formula	symmetry	system	method	result
NaLa2TaO6	P21/c	+0.75% shear strain between [010] and [100]	hybrid DFT (HSE06)	wavenumber of the lowest-lying optical phonon at the Brillouin zone centre (negative if imaginary) 60.52 cm-1
BiHfS₃	#62	-	hybrid DFT (HSE06)	calculated band gap with SOC 0.00 eV